Computed values

compound	symmetry	method	result
La$_2$Sb	I4/mmm	DFT-r2SCAN	cell volume 396.4 Å³; number of formula units Z 4
InAuLaCa	F$\bar{4}$3m	DFT-r2SCAN	cell volume (Z = 4) 440.9 Å³
Cu$_4$CoTa	F$\bar{4}$3m	DFT-PBEsol	cell volume (24 atoms) 289.2 Å³
BTe	Fmm2	DFT (LDA)	cell volume (16 atoms) 322.0 Å³
MgZn2O3	I4/mmm	PET-MAD-S 1.6 (machine-learned potential)	cell volume (12 atoms) 115.0 Å³; volume per atom 9.582 Å³
TaMnBaN$_3$	P2$_1$/c	DFT-r2SCAN	cell volume (24 atoms) 392.2 Å³
SnHgTl$_2$S$_4$	I$\bar{4}$2m	r²SCAN+rVV10	cell volume 407.5 Å³; number of atoms in the cell 16
Zn$_2$Pt$_2$La	Fmmm	HSE12	cell volume 392.7 Å³; number of formula units Z 4
Mn$_2$TiAs$_4$	C2/m	DFT-r2SCAN	cell volume (Z = 2) 259.8 Å³
CoCr$_2$Na$_3$O$_6$	C2/m	PBE+U	cell volume 248.9 Å³; number of formula units Z 2
CrGaF$_5$	Immm	r²SCAN+U	cell volume 179.9 Å³; number of formula units Z 2; volume per atom 12.85 Å³
Ti$_3$InN$_3$	P4/mmm	DFT-r2SCAN	cell volume (Z = 1) 88.48 Å³
BaMn2O5	R-3m	r²SCAN+U	cell volume (hexagonal axes) 1222 Å³; number of formula units Z 12
ordered Ge$_{0.5}$Si$_{0.5}$O$_2$	C222$_1$	MACE-MPA-0+D3(BJ) (machine-learned potential)	cell volume (24 atoms) 344.8 Å³
AlLiPI	R3m	SevenNet-l3i5 (machine-learned potential)	cell volume (hexagonal axes, Z = 3) 326.2 Å³
Ti$_5$Na$_2$Se$_8$	C2/m	DFT-r2SCAN	cell volume 630.6 Å³; number of formula units Z 2; volume per atom 21.02 Å³
ordered Sn$_{0.25}$Si$_{0.75}$	Pmmn	PET-OMat-S (machine-learned potential)	cell volume (8 atoms) 190.3 Å³
Cs3MnFe2O6	I-42d	r²SCAN+U	cell volume (Z = 4) 874.1 Å³
W2RuAl5	P4/mmm	DFT (LDA)	cell volume 115.6 Å³; number of formula units Z 1
Au$_3$Li$_2$KP$_2$	R$\bar{3}$m	SevenNet-0+D3(BJ) (machine-learned potential)	cell volume (hexagonal axes) 485.2 Å³; number of formula units Z 3; volume per atom 20.22 Å³
Ag$_7$Se$_3$F	Cm	DFT-r2SCAN	cell volume 428.1 Å³; number of atoms in the cell 22
AgLa$_2$As$_2$S	C2/m	DFT-PBEsol	cell volume (Z = 4) 582.4 Å³
Sc$_6$Ba$_2$Te$_9$	P$\bar{6}$2m	DFT-r2SCAN	cell volume 540.8 Å³; number of formula units Z 1
Sc$_2$S$_3$ (scandium(III) sulfide)	C2/c	DFT-PBEsol	cell volume 409.3 Å³; number of atoms in the cell 20